compound & space group & case & functional & remark & result \\
\hline
As1 Ga1 In2 P2 & Cm & - & r2SCAN meta-GGA & - & harmonic mean of the directional hole effective masses 0.148 m_0 \\
NbBe2 & Fd-3m & - & r2SCAN+rVV10 & - & net magnetic moment μ 0.0 μ_B/atom \\
amorphous Al42.86N14.29O42.86 & - & O self-interstitial, ⟨…⟩ over sites & r2SCAN meta-GGA & the same calculation in HSE06 failed its lab check in oxides; a learned potential made the glass & (0/+1) defect level above the top of the valence band 0.85 eV; (−1/0) defect level above the top of the valence band 1.39 eV; (−2/−1) defect level above the top of the valence band 1.31 eV; (−1/+1) defect level above the top of the valence band 1.12 eV; (−2/0) defect level above the top of the valence band 1.35 eV; (−2/+1) defect level above the top of the valence band 1.18 eV \\
C10H8FNO4 & P-1 & - & r2SCAN+rVV10 shifted to the HSE06 gap & - & RI at 589 nm (vibration direction 37° from b) 1.52; RI at 589 nm (vibration direction 6° from a) 1.90; n(589 nm) at 37° from c 3.19 \\
Mn4 O15 Si5 & P-1 & - & r2SCAN+U & - & atomic volume 12 A^3/atom \\
CdZn2S3 & Fdd2 & - & r2SCANh & - & optical dielectric constant 5.22; minimum optical phonon frequency at q = 0 48 cm⁻¹; top of the phonon spectrum at Γ with the LO–TO correction applied 341 cm⁻¹ \\
Au2 Ca1 O16 S4 & C2/m & - & r2SCAN meta-GGA & - & hole Fröhlich parameter α_h 10.8; average longitudinal optical (LO) phonon energy 53 meV \\
ScIrO4 & P21/c & - & r2SCAN meta-GGA & - & net magnetic moment μ 0.0 μ_B/atom \\
vanadium aluminum carbide MAX phase & - & spin-orbit: if heavy & r2SCAN meta-GGA & - & ρ_ph(300 K) along the best-conducting direction (r2SCAN, SOC-corrected where applicable) 13.79 μΩ-cm; r2SCAN electrical resistivity anisotropy ratio (max/min, including any SOC correction) 4.44; ρ_ph(77 K) from Ziman's resistivity formula 1.08 μΩ-cm; r2SCAN phonon-limited temperature coefficient of resistivity α at room temperature with any correction for spin-orbit coupling 0.458 % per K; Drude momentum relaxation time of electrons at room temperature in r2SCAN, with any spin-orbit coupling correction included 15.6 fs; Drude plasma frequency from r2SCAN, SOC-corrected where applicable 4.11 eV \\
B6 Nb4 Ti1 & Cmmm & - & r2SCAN meta-GGA & - & second-order elastic constant C11 580 GPa; second-order elastic constant C12 109 GPa; second-order elastic constant C13 148 GPa; second-order elastic constant C22 564 GPa; second-order elastic constant C23 145 GPa; second-order elastic constant C33 490 GPa \\
2H-MoSe2 & P63/mmc & Se 3d5/2 core level & HSE06 hybrid DFT & - & core-electron binding energy (CEBE) measured from the VB top 53.26 eV \\
calcium orthogermanate (Ca2GeO4) & Pnma & Ge self-interstitial & r2SCAN with HSE06 band edges & further charges may be stable & (+2/+4) defect level above the top of the valence band 1.75 eV; (+2/+4) defect level below the bottom of the conduction band 3.71 eV; (+1/+2) defect level above the top of the valence band 3.35 eV; (+1/+2) defect level below the bottom of the conduction band 2.11 eV; (0/+1) defect level above the top of the valence band 3.80 eV; (0/+1) defect level below the bottom of the conduction band 1.66 eV \\
barium metasilicate (BaSiO3) & P212121 & Sn-for-Si substitution, site fraction 1/8 & AM05 & doubtful: it includes the strain energy of another functional's geometry & substitutional energy 4.9 eV \\
Ag1 In1 Mg5 & P4/mmm & - & r2SCAN meta-GGA & - & electric field gradient (EFG) V_zz at silver nuclei 3.34 ×10²¹ V/m²; asymmetry parameter of the electric field gradient at Ag 0.00; electric field gradient (EFG) V_zz at indium nuclei 6.07 ×10²¹ V/m²; asymmetry parameter of the electric field gradient at In 0.00; unsigned quadrupole coupling constant (QCC) of In 113 MHz; In NQR frequency ν_NQR (highest line) 18.9 MHz \\
Mn1 Rh2 Zn1 & P4/mmm & - & r2SCAN+SOC & - & MAE density 0.028 MJ/m³; E_MCA 0.0094 meV per magnetic atom \\
Nb2 Pt1 S4 Se2 & C2/m & - & r2SCAN+rVV10 & - & K_0 44 GPa \\